Calculations on HfNbMnCo (F-43m, no. 216) with PBEsol+DMFT yield a coefficient of the T-linear term in the electronic heat capacity of 22.072 mJ/(mol K²).
Calculations on NiCuS<sub>4</sub> (C2/c, no. 15) with PBEsol+DMFT yield a coefficient of the T-linear term in the electronic heat capacity of 13.512 mJ/(mol K²).
Calculations on cubic BaNbO<sub>3</sub> with PBEsol+DMFT yield a coefficient of the T-linear term in the electronic heat capacity of 4.435 mJ/(mol K²).
Calculations on SiCoGe (Pnma, no. 62) (uniaxial [010] strain of +2%, laterally clamped) with PBEsol+DMFT yield a coefficient of the T-linear term in the electronic heat capacity of 5.823 mJ/(mol K²).
With PBEsol+DMFT, we obtain for the (110) surface of MgRuGa (I4mm) (6.7 Å film) a coefficient of the T-linear term in the electronic heat capacity of 3.846 mJ/(mol K²).
Calculations on Ni<sub>2</sub>Ga<sub>2</sub>Al (P-3m1, no. 164) (biaxial ε<sub>∥</sub> = +1%, (0001) plane) with PBEsol+DMFT yield a coefficient of the T-linear term in the electronic heat capacity of 3.705 mJ/(mol K²).
With PBEsol+DMFT, we obtain for Ti<sub>4</sub>ZnInO<sub>2</sub> (P-6m2, no. 187) a coefficient of the T-linear term in the electronic heat capacity of 21.240 mJ/(mol K²).
With PBEsol+DMFT, we obtain for vanadium digermanide (VGe2) (I4/mmm, no. 139) a coefficient of the T-linear term in the electronic heat capacity of 3.657 mJ/(mol K²).
With PBEsol+DMFT, we obtain for the (010) NiAgSe<sub>3</sub> surface (C2/m, no. 12) (11.6 Å thick) a coefficient of the T-linear term in the electronic heat capacity of 13.845 mJ/(mol K²).
With PBEsol+DMFT, we obtain for MgRh<sub>2</sub>In (Fm-3m, no. 225) a coefficient of the T-linear term in the electronic heat capacity of 3.628 mJ/(mol K²).
Calculations on Ti3Al (P63/mmc) with PBEsol+DMFT yield a coefficient of the T-linear term in the electronic heat capacity of 7.792 mJ/(mol K²).
Calculations on TiRu<sub>2</sub> (Cmmm, no. 65) with PBEsol+DMFT yield a coefficient of the T-linear term in the electronic heat capacity of 9.816 mJ/(mol K²).
With PBEsol+DMFT, we obtain for CoFe (P-6m2, no. 187) a coefficient of the T-linear term in the electronic heat capacity of 13.678 mJ/(mol K²).
With PBEsol+DMFT, we obtain for Co<sub>2</sub>RuSi<sub>2</sub> (R3m, no. 160) (at the lattice parameters of Co<sub>2</sub>NiSi<sub>2</sub>) a coefficient of the T-linear term in the electronic heat capacity of 18.705 mJ/(mol K²).
With PBEsol+DMFT, we obtain for YScPd<sub>2</sub> (Fm-3m, no. 225) (at the lattice parameters of YScCu<sub>2</sub>) a coefficient of the T-linear term in the electronic heat capacity of 5.756 mJ/(mol K²).
Calculations on Zr<sub>4</sub>FeNiSb<sub>2</sub> (Pm, no. 6) (at the lattice parameters of Zr<sub>4</sub>FeNiAs<sub>2</sub>) with PBEsol+DMFT yield a coefficient of the T-linear term in the electronic heat capacity of 16.216 mJ/(mol K²).